compound, symmetry, case, functional, remark, result, experiment
HfOs/AlGaN2(0001) interface, -, -, DFT-r2SCAN, -, energy per unit interface area 1.68 J/m², -
ordered BaMo0.5W0.5O4, No. 13, (2+2) SL, DFT-HSE06, -, ΔE_f -2.66 eV atom⁻¹, -
trigonal HfS2(0001)/α-SrTa2O6(101), -, -, r2SCAN+rVV10 with HSE06 band edges, -, E_v(HfS2) - E_v(SrTa2O6) 1.52 eV; E_c(HfS2) - E_c(SrTa2O6) -1.44 eV, -
La3B2N5, No. 14, "neutral nitrogen vacancy (V(N)), lattice site 4e, (x, y, z) = (0.05, 0.24, 0.88), at the N-rich chemical potential", DFT-r2SCAN, -, ΔE_f without atomic relaxation 3.60 eV, -
B2 FeCo, Pm-3m, -, "PBEsol+DMFT at 600 K with a fixed double counting, paramagnetic", -, PM-state E_gap (DMFT) 0.0 eV; largest DMFT instantaneous local moment m_inst along the spin quantisation axis 2.67 Bohr magnetons; largest screened local moment along one axis from paramagnetic DMFT 2.40 Bohr magnetons, "FeCo (phase not stated): band gap 0 eV (metallic, no gap)"
LiLa3SnS7, No. 173, -, DFT-r2SCAN, -, B/G 2.14; longitudinal sound velocity 4.49 km s⁻¹; shear wave velocity 2.41 km s⁻¹; average sound velocity 2.69 km s⁻¹; T_D 280 K; minimum lattice thermal conductivity 0.63 W/m·K, -
TbAl3, No. 166, -, DFT-r2SCAN, -, NN Al–Al separation 2.71 Å; minimum Tb–Al interatomic distance 2.97 Å, -
Rh6B2P, No. 12, -, DFT-r2SCAN, -, electric field gradient V_zz at B 0.72 ×10²¹ V/m²; asymmetry parameter of the electric field gradient at B 0.23; modulus of the boron nuclear quadrupole coupling e²Qq/h 0.709 MHz; highest B NQR frequency 0.357 MHz; electric field gradient V_zz at P 4.48 ×10²¹ V/m²; asymmetry parameter of the electric field gradient at P 0.07, -
Sr2GdRuO6, No. 14, -, DFT-r2SCAN, -, hole mass 8° off the ab-plane normal 2.2 m₀; effective hole mass parallel to b 4.1 m₀; hole mass 8° off the a-axis 4.4 m₀, -
LiLa2Pt4Si3, No. 115, -, DFT-r2SCAN, -, volume-normalized absorption cross section of a small nanosphere in water (400–700 nm) 20 μm²/μm³; volume-normalized absorption cross section of a small nanosphere in water (700–1350 nm) 7.7 μm²/μm³, -
rock-salt TiC, No. 225, "rhenium at the titanium position (Re(Ti)), sublattice concentration 1/16", DFT-PBEsol, doubtful, substitution energy 1.93 eV, -
amorphous In50Si30Zn20 oxide, -, -, r2SCAN+rVV10, a learned potential made the glass, harmonic specific heat at 100 K 0.197 J g⁻¹ K⁻¹; harmonic specific heat at 150 K 0.284 J g⁻¹ K⁻¹; harmonic specific heat at 200 K 0.352 J g⁻¹ K⁻¹; harmonic specific heat at 250 K 0.404 J g⁻¹ K⁻¹; harmonic specific heat at 300 K 0.443 J g⁻¹ K⁻¹; harmonic specific heat at 400 K 0.498 J g⁻¹ K⁻¹, -
(1 0 1)-oriented GaAl2N3 surface, No. 8, "Ga2AlN3 termination above Al3N3, from the bulk band edges", DFT-HSE06, -, conduction band minimum below the vacuum level 1.89 eV, -
GaSe, No. 12, "phosphorus at the selenium position (P(Se)), crystallographic site 4i, (x, y, z) = (0.34, 0, 0.32)", DD-RSH-CAM, further charges may be stable, (1-/0) CTL above the VBM 0.70 eV; (1-/0) CTL below the CBM 1.82 eV, -
(1 1 0)-oriented ZnGa2GeN4 surface, No. 121, "ZnGeN2 termination above N and, on the other side, N termination above 2 Ga", DFT-r2SCAN, -, avg. surface energy γ_s 1.99 J/m²; height of occupied surface states above the valence-band maximum (VBM) 0.19 eV; mean direction-averaged surface stress (tensile positive) -0.4 N/m, -
Ca6Tc2N6H, No. 148, -, DFT-r2SCAN, -, electric field gradient V_zz at Ca 3.67 ×10²¹ V/m²; asymmetry parameter of the electric field gradient at Ca 0.36; modulus of the calcium nuclear quadrupole coupling e²Qq/h 3.62 MHz; highest Ca NQR frequency 0.766 MHz; electric field gradient V_zz at Tc 6.72 ×10²¹ V/m²; asymmetry parameter of the electric field gradient at Tc 0.00, -